- trigonal Hf3SSeTe4 (space group P3m1, trigonal), under 2 GPa pressure: r2SCAN+D3(BJ) a 3.819 Å, length of lattice vector c 19.00 Å, density 8.002 g/cm^3, average nearest-neighbor distance ⟨d_NN⟩ 2.738 Å, minimum distance from S to its nearest neighbors 2.540 Å, distance from sulfur to the furthest atom in its first coordination sphere 2.540 Å